DFT results

r2SCAN+rVV10 run on R-3m Y₂C (0001)/Fm-3m PbSe (100) interface (remark: this method failed a lab check: work of separation) finished: interfacial work of separation = 2.16 J m-2
r2SCAN+rVV10 run on V-ended aluminium diboride-structured VB₂ (0001)–Os (0001) interface finished: interfacial work of separation = 6.23 J m-2, work of adhesion (limited to the metal's work of cohesion) = 6.23 J m-2, interface distance d_int = 2.20 Å
r2SCAN+rVV10 run on P6₃/mmc WS₂ (0001)/Pnma SrCaGe (001) interface finished: interfacial work of separation = 0.651 J m-2, closest atomic contact across the interface = 2.91 Å, interface dipole = 1.72 eV
r2SCAN+rVV10 run on I4/mmm In(101) on P-31c Ti6O(0001) finished: interfacial work of separation = 2.66 J m-2, closest atomic contact across the interface = 2.90 Å, contact potential difference Φ(In) − Φ(Ti₆O) = -0.651 eV
r2SCAN+rVV10 run on I4/mmm TiAl₃ (112)/P6₃/mmc Tc (10-11) interface finished: interfacial work of separation = 4.78 J m-2, closest atomic contact across the interface = 2.56 Å, contact potential difference Φ(TiAl₃) − Φ(Tc) = -0.635 eV
r2SCAN+rVV10 run on I4/mcm Hf₂Ge (112)/Pm-3m NiAl (111) interface finished: interfacial work of separation = 3.60 J m-2, closest atomic contact across the interface = 2.34 Å, contact potential difference Φ(Hf₂Ge) − Φ(NiAl) = -0.72 eV
r2SCAN+rVV10 run on P6₃mc InN (11-20)/Fm-3m LiH (100) interface finished: interfacial work of separation = 0.935 J m-2, closest atomic contact across the interface = 1.91 Å, interface dipole = 0.994 eV
r2SCAN+rVV10 run on P6₃/mmc Nb₂AlC (0001)/P6₃/mmc InSe (0001) interface (remark: this method failed a lab check: work of separation) finished: interfacial work of separation = 2.10 J m-2
r2SCAN+rVV10 run on P-3m1 Pr₂O₂S (0001)/P6₃/mmc WS₂ (0001) interface finished: interfacial work of separation = 0.407 J m-2, closest atomic contact across the interface = 2.95 Å, interface dipole = -0.0732 eV
r2SCAN+rVV10 run on Fm-3m Co2MnSi(211) on Fddd TiSi2(001) finished: interfacial work of separation = 4.39 J m-2, closest atomic contact across the interface = 2.24 Å, contact potential difference Φ(Co₂MnSi) − Φ(TiSi₂) = 0.67 eV
r2SCAN+rVV10 run on P-6m2 NbN (10-10)/Pm-3m TiRu (110) interface finished: interfacial work of separation = 3.99 J m-2, closest atomic contact across the interface = 1.92 Å, contact potential difference Φ(NbN) − Φ(TiRu) = 0.79 eV
r2SCAN+rVV10 run on Fm-3m TiN (100)/Pa-3 RuTe₂ (100) interface (remark: this method failed a lab check: work of separation) finished: interfacial work of separation = 0.77 J m-2
r2SCAN+rVV10 run on W(110) on NbN(001) (rock salt structure) finished: interfacial work of separation = 3.48 J m-2, work of adhesion (limited to the metal's work of cohesion) = 3.48 J m-2, wetting angle = 96.4 degrees, interface distance d_int = 2.13 Å
r2SCAN+rVV10 run on B-ended rhenium diboride-structured ReB₂ (0001)–Sn (100) interface finished: interfacial work of separation = 1.00 J m-2, work of adhesion (limited to the metal's work of cohesion) = 1.00 J m-2, wetting angle = 47 degrees, interface distance d_int = 2.41 Å
r2SCAN+rVV10 run on P6/mmm YSi₂ (11-20)/P6₃mc CdS (10-10) interface (remark: this method failed a lab check: work of separation) finished: interfacial work of separation = 0.88 J m-2
r2SCAN+rVV10 run on Fm-3m SrF₂ (110)/Pbam PbZrO₃ (001) interface finished: interfacial work of separation = 0.931 J m-2, closest atomic contact across the interface = 2.27 Å, interface dipole = -1.26 eV
r2SCAN+rVV10 run on Fm-3m BaO (100)/P6₃/mmc WS₂ (0001) interface finished: interfacial work of separation = 0.45 J m-2, closest atomic contact across the interface = 3.47 Å, interface dipole = -1.31 eV
r2SCAN+rVV10 run on Pa-3 MgSe₂ (110)/Pm-3m RbCaF₃ (110) interface, fit 3 finished: interfacial work of separation = 1.20 J m-2, closest atomic contact across the interface = 1.89 Å, interface dipole = 0.997 eV
r2SCAN+rVV10 run on P6₃/mmc BaAgP (0001)/I4/mmm Bi₂O₂Te (103) interface finished: interfacial work of separation = 0.728 J m-2, closest atomic contact across the interface = 2.53 Å
r2SCAN+rVV10 run on P-3m1 Ge₂Sb₂Te₅ (0001)/P2₁ HfZrO₄ (001) [ferroelectric hafnia (100)] interface finished: interfacial work of separation = 0.35 J m-2, closest atomic contact across the interface = 3.15 Å, interface dipole = -0.24 eV
r2SCAN+rVV10 run on P6₃/mmc Ti₃Al (10-10)/I4₁/amd Sn (100) interface finished: interfacial work of separation = 2.90 J m-2, closest atomic contact across the interface = 2.65 Å, contact potential difference Φ(Ti₃Al) − Φ(Sn) = -0.51 eV
r2SCAN+rVV10 run on P4/nmm TaMoN (001)/Pnma Ca₂Si (100) interface (remark: this method failed a lab check: work of separation) finished: interfacial work of separation = 0.982 J m-2
r2SCAN+rVV10 run on Pm-3m ErMg (100)/P-43n Ag₃PO₄ (100) interface (remark: this method failed a lab check: work of separation) finished: interfacial work of separation = 4.63 J m-2
r2SCAN+rVV10 run on P4₂/mnm IrO₂ (110)/R-3c TeO₃ (12-32) interface (remark: this method failed a lab check: work of separation) finished: interfacial work of separation = 1.70 J m-2
r2SCAN+rVV10 run on P2₁/m TiS₃ (001)/F-43m GaAs (110) interface finished: interfacial work of separation = 0.254 J m-2, closest atomic contact across the interface = 3.37 Å, interface dipole = 0.0454 eV
r2SCAN+rVV10 run on P4₂/mnm RuO₂ (100)/P-3m1 PtSe₂ (0001) interface, fit 2 finished: interfacial work of separation = 0.442 J m-2, closest atomic contact across the interface = 2.76 Å, contact potential difference Φ(RuO₂) − Φ(PtSe₂) = 0.832 eV
r2SCAN+rVV10 run on Fm-3m Al(110) on Fm-3m K2Pt(110), fit 3 (remark: this method failed a lab check: work of separation) finished: interfacial work of separation = 1.65 J m-2
r2SCAN+rVV10 run on I4/mmm HfH2(101) on I-4 ZnIn2Se4(001) (remark: this method failed a lab check: work of separation) finished: interfacial work of separation = 1.26 J m-2
r2SCAN+rVV10 run on Im-3m Li(110) on P-6m2 LiPd(10-11) finished: interfacial work of separation = 1.60 J m-2, closest atomic contact across the interface = 2.53 Å, contact potential difference Φ(Li) − Φ(LiPd) = -0.364 eV
r2SCAN+rVV10 run on I4/mmm HfH₂ (112)/Pnna GeAsSe (001) interface (remark: this method failed a lab check: work of separation) finished: interfacial work of separation = 1.19 J m-2
r2SCAN+rVV10 run on Fd-3m La₂Zr₂O₇ (110)/R-3c PrAlO₃ (10-14) interface finished: interfacial work of separation = 0.866 J m-2, closest atomic contact across the interface = 2.07 Å, interface dipole = -0.718 eV
r2SCAN+rVV10 run on F-43m TiPtGe (110)/P-43m Cu₃VS₄ (110) interface finished: interfacial work of separation = 1.72 J m-2, closest atomic contact across the interface = 2.28 Å, interface dipole = -1.74 eV